Calculated properties

At the DFT (r2SCAN) level, Cu3TiSe4 (P-43m) shows a cell volume V of 178.4 Å³ and a number of formula units Z of 1.